Within r2SCAN, LiTeO2Br in P21/m is found to have a total spin moment of 0.00 μB/formula unit.